| Formula | Space group | Method | Result |
|---|---|---|---|
| InAl4PAs4 | R3m | vdW-DF3-opt1 | cell volume V (hexagonal axes) 705.4 Å³; number of formula units Z 3; volume per atom 23.51 Å³ |
| tetragonal SrAl₂Te₄ | I422, no. 97 | DFT-LDA | unit-cell volume 431.9 Å³; number of formula units Z 2 |
| triclinic Bi₂MnFeO₆ | P1, no. 1 | r2SCAN+U | volume of the conventional unit cell 125.9 Å³; number of formula units Z 1; volume per atom 12.59 Å³ |
| half-Heusler YPtBi | - | DFT (PBEsol) | unit cell volume 294.1 Å³; number of formula units Z 4 |
| hexagonal Ta₃Co₃GeSi₂ | P-6, no. 174 | AM05 | unit cell volume (Z = 1) 119.0 Å³; volume per atom 13.22 Å³ |
| SbI3Cl8 | P-1 | r2SCAN+rVV10 | conventional cell volume (12 atoms) 373.3 Å³ |
| double perovskite Ba₂NiWO₆ | - | r2SCAN+U | unit cell volume 528.8 Å³; number of atoms in the cell 40 |
| monoclinic CrBiMoSb₃ | Pm, no. 6 | MACE-MPA-0 (machine-learned potential) | cell volume V 144.9 Å³; number of formula units Z 1 |
| monoclinic MgCd₃Zn₂Te₃Se₃ | Cm, no. 8 | DFT (PBEsol) | conventional cell volume 691.6 Å³; number of atoms in the cell 24 |
| monoclinic B₂NAs | C2/m, no. 12 | rVV10 | unit cell volume 181.1 Å³; number of formula units Z 4 |
| TiInP2 | P4/mmm | DFT (r2SCAN) | unit-cell volume 73.89 Å³; number of atoms in the cell 4; volume per atom 18.47 Å³ |
| triclinic BaGa₂GeS₆ | P1, no. 1 | DFT (r2SCAN) | cell volume V 236.7 Å³; number of atoms in the cell 10 |
| orthorhombic Sn₂OFBr | Cmme, no. 67 | r2SCAN+D3(BJ)-ATM | unit cell volume (20 atoms) 403.0 Å³ |
| tetragonal K₂MgBr₂Cl₂ | I4/mmm, no. 139 | DFT (PBEsol) | volume of the unit cell (Z = 2) 397.7 Å³; volume per atom 28.41 Å³ |
| trigonal YbCl₂ | P-3m1, no. 164 | r2SCAN+D3(BJ) | unit-cell volume (3 atoms) 81.38 Å³ |
| Sc5GaN6 | P2/m | DFT (r2SCAN) | cell volume 134.0 Å³; number of atoms in the cell 12 |
| trigonal SnHg₂Se₂Te | P3m1, no. 156 | DFT-LDA | unit cell volume (Z = 1) 147.6 Å³; volume per atom 24.60 Å³ |
| hexagonal Nb₃Te₄ | P6₃/m, no. 176 | PET-OMAD-S (machine-learned potential) | unit cell volume 354.5 Å³; number of atoms in the cell 14; volume per atom 25.32 Å³ |
| rhombohedral MgNiO₃ | R-3, no. 148 | r2SCAN+U | unit cell volume (hexagonal axes, Z = 6) 278.7 Å³ |
| RbO3 | P21 | r2SCAN+rVV10 | unit cell volume 129.5 Å³; number of formula units Z 2 |
| trigonal Ta₂V₃MoC₆ | P3m1, no. 156 | DFT (PBEsol) | unit cell volume (Z = 1) 117.0 Å³ |
| Sn3CdO4 | R-3m | DFT (r2SCAN) | cell volume (hexagonal axes) 747.6 Å³; number of formula units Z 6 |
| tetragonal Tl₂Ag₂SeS | P4mm, no. 99 | MACE-MPA-0 (machine-learned potential) | unit cell volume (6 atoms) 153.4 Å³ |
| rhombohedral PbSn₃₂S₇F₄₈ | R3, no. 146 | optB86b-vdW | cell volume (hexagonal axes, 264 atoms) 5050 Å³; volume per atom 19.13 Å³ |